Calculated properties

Calculations on cubic perovskite potassium niobate (+3% uniaxial deformation along [001], cell otherwise fixed) with rSCAN yield a median energy of the optical transitions of 5.307 eV.
Calculations on Ni_In in monoclinic In2BaO4 (space group P21/m, No. 11) (2e position (0.84, 0.25, 0.89), grown under conditions most conducive to this defect) with r2SCAN with HSE06 band edges yield a formation energy with Fermi level in mid gap of 0.56 eV.
Calculations on monoclinic AuFeO3 (space group C2/m, No. 12) with r2SCAN+U shifted to the HSE06 gap yield a calculated onset above band gap of 0.51 eV, an onset of direct absorption at 10 per μm of 2.90 eV, a direct absorption at 589 nm of 0.12 per μm and an efficiency of an ideal solar cell 0.5 μm thick by direct absorption of 12.5 %.
With r2SCAN meta-GGA, we obtain for orthorhombic GaLaCaSi (space group Amm2, No. 38) a transverse speed of sound in a polycrystal of 2.899 km/s and an elastic Debye temperature of 322.6 K.
Calculations on Pb4AtI7 (space group Cm) with rVV10 yield a formation energy of -0.96 eV per atom.
Calculations on tetragonal Co2Ti2Sc (space group I4/mmm, No. 139) with r2SCAN meta-GGA yield a unscreened plasma energy of free electrons of 3.43 eV, a least unscreened plasma energy over polarisations of 3.29 eV, a lowest plasmon of 13.02 eV, a sunlight absorbed by an opaque piece of 45 %, a daylight through a 10 nm film of 20 % and a width of hyperbolic range of 0.00 eV.
Calculations on orthorhombic silver aluminium sulfide (space group Ama2, No. 40) with AM05 yield a calculated smallest direct gap of 0.255 eV. In experiments on AgAlS2 (chalcopyrite, I-42d), the band gap is 3.13 eV.
Calculations on BaAuGa2Ge (space group P4mm) with r2SCAN meta-GGA yield a resistivity times mean free path along worst axis of 41.1 ×10⁻¹⁶ Ω m².
Calculations on the fcc Ag(110)/pyrochlore Gd2Ti2O7(110) interface with r2SCAN+rVV10 (remark: this method failed a lab check: work of separation) yield a work of separation of 0.624 J/m².
Calculations on tetragonal Mn2PdGaN (space group P4/mmm, No. 123) with DFT (PBEsol) (remark: not the ground state) yield a volume of 12.0 Å³ per atom.
With r2SCAN meta-GGA, we obtain for tetragonal Cu2Co2MoTi3 (space group P4mm, No. 99) an elastic constant C33 of 229.4 GPa, an elastic constant C44 of 100.3 GPa, a Poisson's ratio (Hill average) of 0.322, a longitudinal speed of sound in a polycrystal of 6.073 km/s, a transverse speed of sound in a polycrystal of 3.114 km/s and an elastic Debye temperature of 437.3 K.
Calculations on orthorhombic SrTeSe3 (space group Pnma, No. 62) with HSE06 hybrid DFT yield a calculated band gap of 0.35 eV.
Calculations on the 193Ir Mössbauer spectrum of Y2Ir5SnSi2 (space group P4/mbm) with r2SCAN meta-GGA yield a mean isomer shift against Ir metal of -0.20 mm/s.
Calculations on trigonal Zn2NaRb3F8 (space group P-3m1, No. 164) with r2SCAN meta-GGA yield a hole mass (in the ab plane) of 10 m_e.
With SevenNet-l3i5 (machine-learned potential), we obtain for tetragonal Ni2ReTi3 (space group P4/mmm, No. 123) (remark: doubtful: it relaxed to a cell whose proportions differ from the given one's by over 8%) a volume of 14.1 Å³ per atom.
Calculations on rhombohedral Au4Ca3 (space group R-3, No. 148) with r2SCAN meta-GGA (remark: metallic, and in good metals electrons carry most of the heat) yield a bulk over shear modulus of 3.29, a longitudinal sound speed of 2.97 km/s, a transverse sound speed of 1.38 km/s, a mean sound speed of 1.56 km/s, a Debye temperature of 163 K and a minimum lattice thermal conductivity of 0.39 W/(m K).
Calculations on hexagonal GaLuO3 (space group P63cm, No. 185) (evaluated at temperature T = 300 K) with r2SCAN meta-GGA yield a lattice thermal conductivity within one 100 nm grain (a) of 6.8 W/(m K), a lattice thermal conductivity within one 100 nm grain (b) of 6.8 W/(m K) and a lattice thermal conductivity within one 100 nm grain (c) of 6.5 W/(m K).
With r2SCAN meta-GGA, we obtain for Cr3Si-type PtTi3 a density of 8.82 g/cm³, an energy above competing phases of -117 meV/atom, a cohesive energy of 5.63 eV/atom and a states at Fermi level of 0.71 per eV per atom.
With DFT-LDA, we obtain for CdZn3W4O16 (space group P2) (on the lattice of MgZn3W4O16) a calculated band gap of 2.83 eV.
With r2SCAN meta-GGA, we obtain for tetragonal CuNi2Cr (space group P4/mmm, No. 123) a colour CIELAB (L*) of 84, a colour CIELAB (a*) of 2, a colour CIELAB (b*) of 1 and a colour CIELAB (C*) of 2.
Calculations on trigonal Rb3AmP2O8 (space group P-3m1, No. 164) with r2SCAN meta-GGA yield a mean Bader basin volume (Rb) of 25.5 Å³, a mean Bader basin volume (Am) of 17.9 Å³, a mean Bader basin volume (P) of 2.8 Å³ and a mean Bader basin volume (O) of 17.0 Å³.
Calculations on tetragonal AlPdCaGe2 (space group I-4m2, No. 119) with r2SCAN meta-GGA yield an electrons per atom (filled shells, Pd 4d) of 9.4, a band centre from the Fermi level (filled shells, Pd 4d) of -3.78 eV, an electrons per atom (filled shells, Al 3p) of 2.1, a band centre from the Fermi level (filled shells, Al 3p) of -4.85 eV, an electrons per atom (filled shells, Ge 4s) of 1.3 and a band centre from the Fermi level (filled shells, Ge 4s) of -9.63 eV.
With r2SCAN meta-GGA, we obtain for rhombohedral MnLa2CdO6 (space group R3, No. 146) (R3 ordering, 57% unlike pairs) a net magnetic moment of 0.30 μB per atom.
With r2SCAN+rVV10, we obtain for hexagonal LaHICl (space group P63mc, No. 186) (evaluated at temperature T = 600 K) a median speed (heat carriers along the worst direction) of 1.3 km/s and a median lifetime (heat carriers along the worst direction) of 29 ps.